Q: What does r2SCAN give for Cs2PtHgH6 (P-3m1)?
A: The unit cell volume (10 atoms) is 254.2 Å³.

Task: estimate the PBE+U result for half-Heusler DyNiSb.
Answer: unit cell volume (12 atoms) 259.4 Å³

Task: estimate the PET-OMat-S (machine-learned potential) result for cubic Bi3 Ga4 P1 (P$\bar{4}$3m, #215).
Answer: unit cell volume (8 atoms) 240.8 Å³

Q: What does PBEsol give for rhombohedral Ca1 Pb2 (R$\bar{3}$m, #166)?
A: The unit cell volume (hexagonal axes) is 296.7 Å³, the number of atoms in the cell is 9 and the volume per atom is 32.97 Å³.

Q: What does HISS give for MgRh5 (R32)?
A: The unit cell volume (hexagonal axes) is 246.7 Å³, the number of formula units Z is 3 and the volume per atom is 13.71 Å³.

Task: estimate the r2SCAN+rVV10 result for Na5In2Te6 (Cmc21).
Answer: unit cell volume (Z = 8) 3214 Å³ and volume per atom 30.90 Å³

Q: What does r2SCAN give for tetragonal Be1 F4 Mg1 (I4$_{1}$/amd, #141)?
A: The unit cell volume is 230.9 Å³ and the number of atoms in the cell is 24.

Task: estimate the r2SCAN result for Ge2ZrTiO6 (I4mm).
Answer: unit cell volume 268.2 Å³, number of formula units Z 2 and volume per atom 13.41 Å³

Task: estimate the r2SCAN result for rhombohedral Ag2 Ca1 Li2 P2 (R$\bar{3}$m, #166).
Answer: unit cell volume (hexagonal axes, Z = 3) 367.0 Å³

Task: estimate the SevenNet-l3i5 (machine-learned potential) result for orthorhombic Hf2 N1 W1 (Immm, #71).
Answer: unit cell volume (8 atoms) 126.6 Å³

Task: estimate the r2SCAN result for tetragonal Bi31 Ni1 O32 Se16 (P4mm, #99).
Answer: unit cell volume (80 atoms) 1485 Å³

Q: What does r2SCAN+SOC give for trigonal Al1 In3 P2 Sb2 (P3m1, #156)?
A: The unit cell volume is 230.2 Å³ and the number of formula units Z is 1.